Simulation summary

crystal	space group	case	method	remark	result
orthorhombic perovskite BaTiO3	-	native titanium interstitial (Ti_i)	hybrid DFT (HSE06)	By its imaginary polar vibration the perfect crystal would distort at 0 K, and these numbers are for the undistorted form	(3+/4+) CTL above the VBM 2.21 eV; (3+/4+) CTL below the CBM 1.71 eV; (2+/3+) CTL above the VBM 3.82 eV; (2+/3+) CTL below the CBM 0.09 eV
monoclinic Y2Mo4O15	P21/c	substitutional carbon impurity at the oxygen site (C_O), site 4e at 0.26 0.64 0.38	r2SCAN with HSE06 band edges	further charges may be stable	(2+/4+) CTL above the VBM 2.23 eV; (2+/4+) CTL below the CBM 2.57 eV; (+/2+) CTL above the VBM 2.83 eV; (+/2+) CTL below the CBM 1.97 eV; (0/+) CTL above the VBM 3.22 eV; (0/+) CTL below the CBM 1.58 eV
monoclinic Cu2ZnSiTeS3	Cm	substitutional phosphorus impurity at the silicon site (P_Si)	hybrid DFT (HSE06)	-	(0/+) CTL above the VBM 1.02 eV; (0/+) CTL below the CBM 0.82 eV; (-/0) CTL above the VBM 1.10 eV; (-/0) CTL below the CBM 0.75 eV
triclinic Te2O3F2	P-1	oxygen-on-fluorine antisite (O_F), site 2i at 0.18 0.46 0.71	hybrid DFT (HSE06)	-	(-/+) CTL above the VBM 1.51 eV; (-/+) CTL below the CBM 3.15 eV
rhombohedral Ba2NH	R-3m	substitutional iron impurity at the barium site (Fe_Ba)	r2SCAN with HSE06 band edges	further charges may be stable	(+/3+) CTL above the VBM 1.17 eV; (+/3+) CTL below the CBM 0.81 eV
CsNbB2O6	Pmn21	O vacancy, site 2a at 0 0.94 0.39	hybrid DFT (HSE06)	further charges may be stable	(+/2+) CTL above the VBM 3.73 eV; (+/2+) CTL below the CBM 1.08 eV
monoclinic HfO2	P21/c	Lu on Hf's site next to interstitial Li	DFT (r2SCAN)	some electrons of Lu_Hf–Li_i(-1) may be the host's own; some electrons of Lu_Hf–Li_i(-2) may be the host's own	(2-/-) CTL above the VBM 4.84 eV
orthorhombic Sr2ZnO3	Pnma	substitutional chlorine impurity at the oxygen site (Cl_O), site 4c at 0.02 0.25 0.4	hybrid DFT (HSE06)	-	(0/+) CTL above the VBM 4.27 eV; (0/+) CTL below the CBM 0.03 eV
rhombohedral Tm6UO12	R-3	missing thulium atom (v_Tm)	r2SCAN with HSE06 band edges	4f levels left out	(3-/2-) CTL above the VBM 2.00 eV; (3-/2-) CTL below the CBM 1.72 eV
delafossite CuScO2	R-3m	scandium-on-copper antisite (Sc_Cu)	r2SCAN with HSE06 band edges	-	(2-/-) CTL above the VBM 3.17 eV; (2-/-) CTL below the CBM 0.43 eV
argutite (GeO2)	-	substitutional aluminum impurity at the germanium site (Al_Ge)	r2SCAN with HSE06 band edges	further charges may be stable	(-/0) CTL above the VBM 0.69 eV; (-/0) CTL below the CBM 3.05 eV
Lu2Sn2O7	Fd-3m	Cl on O's site, site 8a at 0.12 0.12 0.12	hybrid DFT (HSE06)	-	(-/+) CTL above the VBM 4.25 eV; (-/+) CTL below the CBM 0.17 eV
orthorhombic YGaS3	Ama2	native gallium interstitial (Ga_i)	hybrid DFT (HSE06)	-	(+/3+) CTL above the VBM 0.80 eV; (+/3+) CTL below the CBM 2.04 eV
Cu2AlBSe4	I-4	Si on B's site	r2SCAN with HSE06 band edges	-	(-/+) CTL above the VBM 1.74 eV; (-/+) CTL below the CBM 0.90 eV
Ag2GaBS4	I-4	S on Ga's site	hybrid DFT (HSE06)	further charges may be stable	(0/+) CTL above the VBM 0.01 eV; (0/+) CTL below the CBM 2.81 eV; (-/0) CTL above the VBM 0.85 eV; (-/0) CTL below the CBM 1.96 eV; (3-/-) CTL above the VBM 1.96 eV; (3-/-) CTL below the CBM 0.85 eV
cubic LiSr2(CN2)Br3	Fd-3m	native bromine interstitial (Br_i)	hybrid DFT (HSE06)	further charges may be stable	(-/+) CTL above the VBM 1.20 eV; (-/+) CTL below the CBM 4.03 eV
ABW-type RbAlSiO4	-	missing rubidium atom (v_Rb)	r2SCAN with HSE06 band edges	further charges may be stable	(-/0) CTL above the VBM 1.52 eV; (-/0) CTL below the CBM 4.73 eV
O0.6La0.2Al0.2 glass	-	electrons trapped by the film itself, mean over sites	DFT (r2SCAN)	the same calculation in HSE06 failed its lab check; a learned potential made the glass	(-/0) CTL above the VBM 3.98 eV; (2-/-) CTL above the VBM 4.35 eV; (2-/0) CTL above the VBM 4.16 eV
wurtzite GaN	P63mc	C on N's site next to F on N's site	DFT (r2SCAN)	-	(+/2+) CTL above the VBM -0.28 eV; (-/+) CTL above the VBM 2.44 eV
monoclinic Ba5SnTe6	C2/m	tin-on-tellurium antisite (Sn_Te), site 4i at 0.26 0 0.74	r2SCAN+rVV10 with HSE06 band edges	further charges may be stable	(0/2+) CTL above the VBM 1.12 eV; (0/2+) CTL below the CBM 1.17 eV; (-/0) CTL above the VBM 1.38 eV; (-/0) CTL below the CBM 0.92 eV; (2-/-) CTL above the VBM 1.65 eV; (2-/-) CTL below the CBM 0.65 eV
orthorhombic Y2S3	Pnma	substitutional zirconium impurity at the yttrium site (Zr_Y), site 4c at 0.01 0.25 0.19	hybrid DFT (HSE06)	-	(0/+) CTL above the VBM 1.43 eV; (0/+) CTL below the CBM 0.02 eV
monoclinic Mg3Te2Se	Cc	substitutional fluorine impurity at the selenium site (F_Se)	DD-RSH-CAM	further charges may be stable	(-/+) CTL above the VBM 2.91 eV; (-/+) CTL below the CBM 1.02 eV
3R-MoSe2	R3m	As on Se's site, site 3a at 0 0 0.42	r2SCAN+rVV10 with HSE06 band edges	-	(-/0) CTL above the VBM 0.08 eV; (-/0) CTL below the CBM 1.33 eV
monoclinic CaHfSiO5	C2/c	missing oxygen atom (v_O), site 4e at 0 0.09 0.25	r2SCAN with HSE06 band edges	further charges may be stable	(2-/-) CTL above the VBM 6.13 eV; (2-/-) CTL below the CBM 0.58 eV